{"formula": "ZnSiAsP", "sg": "Cc", "case": "free holes", "xc": "HSE06+SOC", "S at carrier concentration 1e+18 cm⁻³ and T = 900 K [μV/K]": 656, "S at carrier concentration 1e+19 cm⁻³ and T = 900 K [μV/K]": 460, "S at carrier concentration 1e+20 cm⁻³ and T = 900 K [μV/K]": 276, "S at carrier concentration 1e+21 cm⁻³ and T = 900 K [μV/K]": 130}
{"formula": "CdMgSi₂P₄", "sg": "I4̄", "case": "conduction electrons", "xc": "HSE06+SOC", "S at carrier concentration 1e+18 cm⁻³ and T = 900 K [μV/K]": -546, "S at carrier concentration 1e+19 cm⁻³ and T = 900 K [μV/K]": -352, "S at carrier concentration 1e+20 cm⁻³ and T = 900 K [μV/K]": -188, "S at carrier concentration 1e+21 cm⁻³ and T = 900 K [μV/K]": -89}
{"formula": "cesium perchlorate", "sg": "Pnma", "case": "conduction electrons", "xc": "HSE06+SOC", "S at carrier concentration 1e+18 cm⁻³ and T = 900 K [μV/K]": -553, "S at carrier concentration 1e+19 cm⁻³ and T = 900 K [μV/K]": -356, "S at carrier concentration 1e+20 cm⁻³ and T = 900 K [μV/K]": -172}
{"formula": "B2 GaRh", "sg": "Pm3̄m", "case": "free holes", "xc": "r²SCAN+SOC", "remark": "The undoped crystal's own electrons and holes change the coefficient by 10 μV/K or more up to 10²¹ per cm³ at 300 K, up to 10²¹ at 600 K and up to 10²¹ at 900 K, and the second set's often at heavier doping and lower temperature too. Those values, of which some even have their sign reversed, hang on the overlap, and on giving electrons and holes the same relaxation time. HSE06 gives these bands no gap", "S at carrier concentration 1e+18 cm⁻³ and T = 900 K [μV/K]": -14, "S at carrier concentration 1e+19 cm⁻³ and T = 900 K [μV/K]": -14, "S at carrier concentration 1e+20 cm⁻³ and T = 900 K [μV/K]": -14, "S at carrier concentration 1e+21 cm⁻³ and T = 900 K [μV/K]": -13}
{"formula": "LuYO₄", "sg": "Cm", "case": "conduction electrons", "xc": "r²SCAN+SOC", "S at carrier concentration 1e+18 cm⁻³ and T = 900 K [μV/K]": -842, "S at carrier concentration 1e+19 cm⁻³ and T = 900 K [μV/K]": -644, "S at carrier concentration 1e+20 cm⁻³ and T = 900 K [μV/K]": -445, "S at carrier concentration 1e+21 cm⁻³ and T = 900 K [μV/K]": -245}
{"formula": "Sr₂LiSiO₄F", "sg": "P2₁/m", "case": "free holes", "xc": "HSE06+SOC", "S at carrier concentration 1e+18 cm⁻³ and T = 900 K [μV/K]": 807, "S at carrier concentration 1e+19 cm⁻³ and T = 900 K [μV/K]": 609, "S at carrier concentration 1e+20 cm⁻³ and T = 900 K [μV/K]": 411, "S at carrier concentration 1e+21 cm⁻³ and T = 900 K [μV/K]": 219}
{"formula": "rubidium peroxide", "sg": "Immm", "case": "conduction electrons", "xc": "HSE06+SOC", "S at carrier concentration 1e+18 cm⁻³ and T = 900 K [μV/K]": -648, "S at carrier concentration 1e+19 cm⁻³ and T = 900 K [μV/K]": -450, "S at carrier concentration 1e+20 cm⁻³ and T = 900 K [μV/K]": -255, "S at carrier concentration 1e+21 cm⁻³ and T = 900 K [μV/K]": -86}
{"formula": "RhAgSe₂", "sg": "R3̄m", "case": "conduction electrons", "xc": "HSE06+SOC", "S at carrier concentration 1e+18 cm⁻³ and T = 900 K [μV/K]": -439, "S at carrier concentration 1e+19 cm⁻³ and T = 900 K [μV/K]": -423, "S at carrier concentration 1e+20 cm⁻³ and T = 900 K [μV/K]": -240, "S at carrier concentration 1e+21 cm⁻³ and T = 900 K [μV/K]": -95}
{"formula": "kesterite-type CZGS", "case": "free holes", "xc": "r²SCAN+SOC", "remark": "The undoped crystal's own electrons and holes change the coefficient by 10 μV/K or more up to 10¹⁸ per cm³ at 900 K, and the second set's often at heavier doping and lower temperature too. Those values hang on the gap, and on giving electrons and holes the same relaxation time. r2SCAN usually makes a gap too narrow. HSE06 gives these bands a gap of 1.91 eV", "S at carrier concentration 1e+18 cm⁻³ and T = 900 K [μV/K]": 630, "S at carrier concentration 1e+19 cm⁻³ and T = 900 K [μV/K]": 561, "S at carrier concentration 1e+20 cm⁻³ and T = 900 K [μV/K]": 366, "S at carrier concentration 1e+21 cm⁻³ and T = 900 K [μV/K]": 183}
{"formula": "pirquitasite (silver zinc tin sulfide)", "sg": "I4̄", "case": "free holes", "xc": "r²SCAN+SOC", "remark": "The undoped crystal's own electrons and holes change the coefficient by 10 μV/K or more up to 10¹⁸ per cm³ at 900 K, and the second set's often at heavier doping and lower temperature too. Those values hang on the gap, and on giving electrons and holes the same relaxation time. r2SCAN usually makes a gap too narrow. HSE06 gives these bands a gap of 1.63 eV", "S at carrier concentration 1e+18 cm⁻³ and T = 900 K [μV/K]": 600, "S at carrier concentration 1e+19 cm⁻³ and T = 900 K [μV/K]": 537, "S at carrier concentration 1e+20 cm⁻³ and T = 900 K [μV/K]": 344, "S at carrier concentration 1e+21 cm⁻³ and T = 900 K [μV/K]": 170}
{"formula": "InAg₅F₈", "sg": "C2/m", "case": "conduction electrons", "xc": "r²SCAN+SOC", "remark": "The undoped crystal's own electrons and holes change the coefficient by 10 μV/K or more up to 10¹⁸ per cm³ at 900 K, and the second set's often at heavier doping and lower temperature too. Those values hang on the gap, and on giving electrons and holes the same relaxation time. r2SCAN usually makes a gap too narrow. HSE06 gives these bands a gap of 2.23 eV", "S at carrier concentration 1e+18 cm⁻³ and T = 900 K [μV/K]": -435, "S at carrier concentration 1e+19 cm⁻³ and T = 900 K [μV/K]": -342, "S at carrier concentration 1e+20 cm⁻³ and T = 900 K [μV/K]": -164}
{"formula": "glaserite-type V₂ScK₃O₈", "case": "free holes", "xc": "r²SCAN+SOC", "S at carrier concentration 1e+18 cm⁻³ and T = 900 K [μV/K]": 852, "S at carrier concentration 1e+19 cm⁻³ and T = 900 K [μV/K]": 653, "S at carrier concentration 1e+20 cm⁻³ and T = 900 K [μV/K]": 455, "S at carrier concentration 1e+21 cm⁻³ and T = 900 K [μV/K]": 257}